{"formula": "AuBiO2", "sg": "P21/m", "xc": "PBEsol+U+D3", "unit-cell volume [Å³]": 136.1, "number of atoms in the cell": 8}
{"formula": "Ti2NiAl3", "sg": "Cmmm", "xc": "EAM (force field)", "remark": "doubtful: it relaxed to a cell whose proportions differ from the given one's by over 8%", "unit cell volume [Å³]": 193.3, "number of formula units Z": 2}
{"formula": "HgZn3SeTe3", "sg": "P3m1", "xc": "HSE06", "volume of the unit cell [Å³]": 232.4, "number of formula units Z": 1}
{"formula": "La4Ir3Zn", "sg": "Pmm2", "xc": "PET-MAD-S 1.6 (machine-learned potential)", "conventional cell volume [Å³]": 194.0, "number of atoms in the cell": 8}
{"formula": "Ti3SnO8", "sg": "Immm", "xc": "HSE06", "volume of the unit cell (Z = 2) [Å³]": 257.6, "volume per atom [Å³]": 10.73}
{"formula": "V5Ge3", "sg": "I4/mcm", "xc": "r2SCAN", "conventional cell volume (32 atoms) [Å³]": 446.7, "volume per atom [Å³]": 13.96}
{"formula": "AgMoP2S6", "sg": "P2/c", "xc": "r2SCAN+rVV10", "cell volume (20 atoms) [Å³]": 398.6, "volume per atom [Å³]": 19.93}
{"formula": "Ta2NbRuN4", "sg": "Pmm2", "xc": "HSE06", "unit cell volume (Z = 1) [Å³]": 85.00, "volume per atom [Å³]": 10.63}